Calculated properties

Calculations on KBBr3 (P2_1/c, #14) with r²SCAN+rVV10 yield a shortest B–B distance of 1.70 Å, a shortest B–Br distance of 2.06 Å and a shortest K–Br distance of 3.32 Å. With r2SCAN meta-GGA, we obtain for CaPd3Cu8 (P3m1, #156) a worst-axis ρ0λ of 20.3 ×10⁻¹⁶ Ω m². Calculations on C13H10O3 (P-1) with r²SCAN+rVV10 yield a number of electrons in occupied 2p states per C atom of 2.6, a band center ε_2p − E_VBM of occupied C states of -5.14 eV, a number of electrons in occupied 1s states per H atom of 0.7, a band center ε_1s − E_VBM of occupied H states of -5.51 eV, a number of electrons in occupied 2p states per O atom of 4.2 and a band center ε_2p − E_VBM of occupied O states of -4.83 eV. With r2SCAN meta-GGA, we obtain for Ag2TiV2S6 (C2/m, #12) a net magnetization of 0.00 μB per atom. With r²SCAN+rVV10, we obtain for ZnAu2(CN)8·8H2O (P-1) a number of electrons in occupied 3d states per Zn atom of 10, a band center ε_3d − E_VBM of occupied Zn states of -3.17 eV, a number of electrons in occupied 5d states per Au atom of 9.0, a band center ε_5d − E_VBM of occupied Au states of -4.77 eV, a number of electrons in occupied 2p states per C atom of 2.6 and a band center ε_2p − E_VBM of occupied C states of -3.14 eV. With r²SCAN+rVV10 with HSE06 band edges, we obtain for V(N) in C8H14ClGaN6S2 (P-1, #2) (2i site, fractional coordinates 0.2, 0.93, 0.91, in equilibrium with the competing phases the host would decompose into) a charge-state +1 formation energy (EF at the VB maximum) of -0.18 eV, a charge-state 0 formation energy (EF at the VB maximum) of 0.46 eV and a charge-state -1 formation energy (EF at the VB maximum) of 3.29 eV. With DFT-LDA, we obtain for Ba4MgZn3Ge4 (I-42m) (remark: doubtful: it includes the strain energy of another functional's geometry) a heat of formation of -0.52 eV atom⁻¹. With r2SCAN meta-GGA, we obtain for rock-salt InAs (Fm-3m) (+2% biaxial strain in the (001) plane, other dimensions held) a mean density of states in a window of roughly ±0.2 eV centred on EF of 0.576 states/eV per atom, an average electron speed at the Fermi level of 7.677 10⁵ m/s, an energy difference ΔE with respect to the unstrained lattice of 9.957 meV/atom and an avg. in-plane stress (+ = tension) of 3.236 GPa. With r2SCAN meta-GGA, we obtain for AgCr2Te4 (Fd-3m, #227) a net magnetization of 0.80 μB per atom. Calculations on Ag2Cr2RhS6 (C2/m, #12) with r2SCAN meta-GGA yield a DOS(EF) of 0.13 per eV per atom. Calculations on BiAsSe3 (R3m, #160) with r²SCAN + spin-orbit coupling (remark: The undoped crystal's own electrons and holes change the coefficient by 10 μV/K or more up to 10¹⁹ per cm³ at 600 K and up to 10²⁰ at 900 K, and the second set's often at heavier doping and lower temperature too. Those values, of which some even have their sign reversed, hang on the gap, and on giving electrons and holes the same relaxation time. r2SCAN usually makes a gap too narrow. HSE06 gives these bands a gap of 0.46 eV) yield a S (undoped, τ ∝ 1/DOS, 300 K) of -479 μV/K, a S (undoped, τ ∝ 1/DOS, 600 K) of -279 μV/K and a S (undoped, τ ∝ 1/DOS, 900 K) of -191 μV/K. Calculations on Y on W's site in 2H-WS2 (P63/mmc) with r²SCAN+rVV10 with HSE06 band edges (remark: further charges may be stable) yield an ε(−1/0) − Ev of 0.13 eV and an Ec − ε(−1/0) of 1.45 eV.